* Bi2 Ge1 Ni1 O6 (space group R3): r2SCAN+U volume 12.0 Å³/atom